[r2SCAN] CsTa(PO4)2 (C2/m): per-atom electron population of the occupied O(2p) states = 5.0, centroid of the occupied O 2p PDOS (E_VBM = 0) = -2.79 eV
[r2SCAN] ScNbNi2Sn2 (R3m): per-atom electron population of the occupied Sn(5s) states = 1.4, centroid of the occupied Sn 5s PDOS (E_VBM = 0) = -7.78 eV, per-atom electron population of the occupied Sn(5p) states = 3.1, centroid of the occupied Sn 5p PDOS (E_VBM = 0) = -2.65 eV
[r2SCAN] KZn₂(BO₃)Cl₂ (R32): per-atom electron population of the occupied K(3p) states = 6.0, centroid of the occupied K 3p PDOS (E_VBM = 0) = -11.67 eV, per-atom electron population of the occupied Zn(3d) states = 9.9, centroid of the occupied Zn 3d PDOS (E_VBM = 0) = -4.14 eV, per-atom electron population of the occupied B(2p) states = 1.0, centroid of the occupied B 2p PDOS (E_VBM = 0) = -4.45 eV
[r2SCAN] K₂ZnCr₂O₈·2H₂O (C2/c): per-atom electron population of the occupied O(2p) states = 4.8, centroid of the occupied O 2p PDOS (E_VBM = 0) = -2.28 eV, per-atom electron population of the occupied H(1s) states = 0.3, centroid of the occupied H 1s PDOS (E_VBM = 0) = -6.86 eV
[r2SCAN+rVV10] HgSiTe3 (C2/m): per-atom electron population of the occupied Hg(5d) states = 10, centroid of the occupied Hg 5d PDOS (E_VBM = 0) = -7.04 eV, per-atom electron population of the occupied Si(3p) states = 2.5, per-atom electron population of the occupied Te(5s) states = 1.8, centroid of the occupied Te 5s PDOS (E_VBM = 0) = -11.07 eV, per-atom electron population of the occupied Te(5p) states = 4.4
[r2SCAN+rVV10] Ba₆IrP₂Br₃ (C2/m): per-atom electron population of the occupied Br(4p) states = 5.8, centroid of the occupied Br 4p PDOS (E_VBM = 0) = -4.01 eV
[r2SCAN+rVV10] C₈H₅NO₃ (P2₁/c): per-atom electron population of the occupied N(2p) states = 3.2, centroid of the occupied N 2p PDOS (E_VBM = 0) = -4.14 eV
[r2SCAN] Sc₆PSe₃S₂ (C2/m): per-atom electron population of the occupied Sc(3d) states = 1.9, EF-referenced center of mass of the occupied Sc 3d partial DOS = -3.33 eV, per-atom electron population of the occupied P(3p) states = 4.0, EF-referenced center of mass of the occupied P 3p partial DOS = -3.90 eV, per-atom electron population of the occupied Se(4p) states = 4.8, EF-referenced center of mass of the occupied Se 4p partial DOS = -4.76 eV
[r2SCAN] Ti₆Sn₂As (P6̄2m): per-atom electron population of the occupied As(4s) states = 1.5, EF-referenced center of mass of the occupied As 4s partial DOS = -12.41 eV, per-atom electron population of the occupied As(4p) states = 3.8, EF-referenced center of mass of the occupied As 4p partial DOS = -4.53 eV
[r2SCAN+U] SrLa₃Mn₄O₁₂ (Im3̄m): per-atom electron population of the occupied La(5d) states = 1.1, EF-referenced center of mass of the occupied La 5d partial DOS = -4.48 eV, per-atom electron population of the occupied La(4f) states = 0.2, EF-referenced center of mass of the occupied La 4f partial DOS = -3.49 eV, per-atom electron population of the occupied Mn(3d) states = 4.9, EF-referenced center of mass of the occupied Mn 3d partial DOS = -4.66 eV
[r2SCAN+rVV10] C₇H₆BFO₂ (P1̄): per-atom electron population of the occupied O(2p) states = 4.8, centroid of the occupied O 2p PDOS (E_VBM = 0) = -4.26 eV, per-atom electron population of the occupied F(2p) states = 5.3, centroid of the occupied F 2p PDOS (E_VBM = 0) = -5.43 eV
[r2SCAN] Gd₃Pt₅ (P6̄2m): per-atom electron population of the occupied Gd(5d) states = 2.0, EF-referenced center of mass of the occupied Gd 5d partial DOS = -3.36 eV, per-atom electron population of the occupied Gd(4f) states = 7.1, EF-referenced center of mass of the occupied Gd 4f partial DOS = -5.22 eV, per-atom electron population of the occupied Pt(5d) states = 9.0, EF-referenced center of mass of the occupied Pt 5d partial DOS = -3.37 eV
[r2SCAN+U] Fe₄O₅F₃ (P1): per-atom electron population of the occupied Fe(3d) states = 5.6, centroid of the occupied Fe 3d PDOS (E_VBM = 0) = -5.78 eV, per-atom electron population of the occupied O(2p) states = 5.1, centroid of the occupied O 2p PDOS (E_VBM = 0) = -2.70 eV, per-atom electron population of the occupied F(2p) states = 5.7, centroid of the occupied F 2p PDOS (E_VBM = 0) = -4.67 eV
[r2SCAN] CaPd₃Cu₂ (P6/mmm): per-atom electron population of the occupied Pd(4d) states = 9.5, EF-referenced center of mass of the occupied Pd 4d partial DOS = -2.69 eV, per-atom electron population of the occupied Cu(3d) states = 9.8, EF-referenced center of mass of the occupied Cu 3d partial DOS = -2.33 eV
[r2SCAN] La3RhPd (P-1): per-atom electron population of the occupied Pd(4d) states = 9.2, EF-referenced center of mass of the occupied Pd 4d partial DOS = -3.43 eV
[r2SCAN+U] SrPu(BO₃)₂ (R3̄): per-atom electron population of the occupied O(2p) states = 4.9, centroid of the occupied O 2p PDOS (E_VBM = 0) = -3.00 eV
[r2SCAN+rVV10] CsTaCl6 (C2/c): per-atom electron population of the occupied Cs(5p) states = 6.0, centroid of the occupied Cs 5p PDOS (E_VBM = 0) = -5.74 eV, per-atom electron population of the occupied Ta(5d) states = 3.2, per-atom electron population of the occupied Cl(3p) states = 5.4, centroid of the occupied Cl 3p PDOS (E_VBM = 0) = -1.47 eV
[r2SCAN] Mg₃Rh₂AgIn₃ (P6̄2m): per-atom electron population of the occupied Rh(4d) states = 8.6, EF-referenced center of mass of the occupied Rh 4d partial DOS = -2.13 eV, per-atom electron population of the occupied Ag(4d) states = 9.8, EF-referenced center of mass of the occupied Ag 4d partial DOS = -5.73 eV, per-atom electron population of the occupied In(5s) states = 1.3, EF-referenced center of mass of the occupied In 5s partial DOS = -6.07 eV
[r2SCAN+rVV10] Li₂SrPbI₆ (R3): per-atom electron population of the occupied Pb(6s) states = 2.0, centroid of the occupied Pb 6s PDOS (E_VBM = 0) = -6.86 eV, per-atom electron population of the occupied Pb(6p) states = 1.5, per-atom electron population of the occupied I(5p) states = 5.6, centroid of the occupied I 5p PDOS (E_VBM = 0) = -1.44 eV
[r2SCAN+rVV10] Cs₂BeHfSe₄ (Fddd): per-atom electron population of the occupied Cs(5p) states = 6.0, centroid of the occupied Cs 5p PDOS (E_VBM = 0) = -7.98 eV, per-atom electron population of the occupied Hf(5d) states = 2.8, per-atom electron population of the occupied Se(4p) states = 4.7, centroid of the occupied Se 4p PDOS (E_VBM = 0) = -1.67 eV
[r2SCAN] RbBaPdF₆ (Imma): per-atom electron population of the occupied F(2p) states = 5.7, centroid of the occupied F 2p PDOS (E_VBM = 0) = -3.36 eV
[r2SCAN+rVV10] Na₂NbI₆ (R3̄): per-atom electron population of the occupied Nb(4d) states = 3.8, centroid of the occupied Nb 4d PDOS (E_VBM = 0) = -2.97 eV, per-atom electron population of the occupied I(5p) states = 5.3, centroid of the occupied I 5p PDOS (E_VBM = 0) = -2.44 eV
[r2SCAN] Sc8Ge3PSe4 (R-3m): per-atom electron population of the occupied Sc(3d) states = 1.8, EF-referenced center of mass of the occupied Sc 3d partial DOS = -2.73 eV, per-atom electron population of the occupied Ge(4s) states = 1.4, EF-referenced center of mass of the occupied Ge 4s partial DOS = -8.49 eV, per-atom electron population of the occupied Ge(4p) states = 3.4, EF-referenced center of mass of the occupied Ge 4p partial DOS = -1.96 eV
[r2SCAN+rVV10] C₃₇H₁₈Cl₁₂O₆P₂ (R3): per-atom electron population of the occupied C(2p) states = 2.7, centroid of the occupied C 2p PDOS (E_VBM = 0) = -5.35 eV, per-atom electron population of the occupied H(1s) states = 0.7, centroid of the occupied H 1s PDOS (E_VBM = 0) = -6.03 eV, per-atom electron population of the occupied P(3p) states = 1.7, centroid of the occupied P 3p PDOS (E_VBM = 0) = -6.94 eV
[r2SCAN] TiPt₅Sb (P4/mmm): per-atom electron population of the occupied Sb(5p) states = 3.3, EF-referenced center of mass of the occupied Sb 5p partial DOS = -4.92 eV
[r2SCAN] Y₃Mg₃ZnGa₂ (P6̄2m): per-atom electron population of the occupied Ga(4p) states = 3.0, EF-referenced center of mass of the occupied Ga 4p partial DOS = -1.55 eV
[r2SCAN+rVV10] Co₃RhTe₈ (C2/m): per-atom electron population of the occupied Te(5p) states = 4.1, EF-referenced center of mass of the occupied Te 5p partial DOS = -3.34 eV
[r2SCAN] KBaB₅O₉ (P2₁/c): per-atom electron population of the occupied K(3p) states = 6.0, centroid of the occupied K 3p PDOS (E_VBM = 0) = -11.17 eV, per-atom electron population of the occupied Ba(5p) states = 5.9, centroid of the occupied Ba 5p PDOS (E_VBM = 0) = -10.13 eV, per-atom electron population of the occupied B(2p) states = 1.1, centroid of the occupied B 2p PDOS (E_VBM = 0) = -5.14 eV
[r2SCAN] LaCuO₃ (Pnma): per-atom electron population of the occupied La(5d) states = 1.1, centroid of the occupied La 5d PDOS (E_VBM = 0) = -3.09 eV, per-atom electron population of the occupied La(4f) states = 0.2, centroid of the occupied La 4f PDOS (E_VBM = 0) = -2.25 eV, per-atom electron population of the occupied Cu(3d) states = 8.9, centroid of the occupied Cu 3d PDOS (E_VBM = 0) = -3.70 eV
[r2SCAN] Hf₂PdAl₂ (P4/mbm): per-atom electron population of the occupied Hf(5d) states = 3.0, EF-referenced center of mass of the occupied Hf 5d partial DOS = -1.91 eV, per-atom electron population of the occupied Pd(4d) states = 9.2, EF-referenced center of mass of the occupied Pd 4d partial DOS = -3.67 eV, per-atom electron population of the occupied Al(3p) states = 2.3, EF-referenced center of mass of the occupied Al 3p partial DOS = -2.89 eV
[r2SCAN+rVV10] Y₅AuTe₄ (I4/m): per-atom electron population of the occupied Y(4d) states = 2.2, EF-referenced center of mass of the occupied Y 4d partial DOS = -2.80 eV, per-atom electron population of the occupied Au(5d) states = 9.5, EF-referenced center of mass of the occupied Au 5d partial DOS = -5.08 eV, per-atom electron population of the occupied Te(5s) states = 1.6, EF-referenced center of mass of the occupied Te 5s partial DOS = -12.54 eV
[r2SCAN+rVV10] C₅H₁₃N₃O₃ (P1̄): per-atom electron population of the occupied C(2p) states = 2.9, centroid of the occupied C 2p PDOS (E_VBM = 0) = -4.08 eV, per-atom electron population of the occupied H(1s) states = 0.7, centroid of the occupied H 1s PDOS (E_VBM = 0) = -5.06 eV, per-atom electron population of the occupied O(2p) states = 4.5, centroid of the occupied O 2p PDOS (E_VBM = 0) = -2.87 eV